Simulation summary

| crystal | symmetry | system | method | result |
|---|---|---|---|---|
| ZnInGaTe2Se2 | P1 | - | r2SCAN+rVV10 | electron effective mass 0.17 m_e |
| olivine LiInGeO4 | - | - | r²SCAN | mean Bader basin volume (Li) 3.2 Å³; mean Bader basin volume (In) 11.8 Å³; mean Bader basin volume (Ge) 7.9 Å³; mean Bader basin volume (O) 14.7 Å³ |
| VTe3 | P2_1/m | - | r2SCAN+rVV10 | formation energy -0.28 eV/atom |
| Li4Sr3Ge2N6 | C2/m | at 600 K | r²SCAN | frequency below which heat is carried in 100 nm grains (50%) 80 cm-1; frequency below which heat is carried in 100 nm grains (90%) 404 cm-1 |
| MgSb4Se7 | C2/m | electron transport | HSE06+SOC | highest power factor over relaxation time (with a coefficient of at least 100 microvolt per K, 300 K) 2.7 ×10¹⁰ W/(m K² s); highest power factor over relaxation time (with a coefficient of at least 100 microvolt per K, 600 K) 7.3 ×10¹⁰ W/(m K² s) |
| (0001)-oriented Co6Si2B surface | P-62m | top layer Co3B, then Co3Si2 | r²SCAN | work function 4.02 eV |
| Fe3CoPt2 | P2/m | - | vdW-DF2 | theoretical band gap 0.00 eV |
| ordered Hf0.5Zr0.5As0.5P0.5 | P-6m2 | - | rVV10 | density of states within about 0.2 eV of the Fermi level 0.266 states/eV per atom |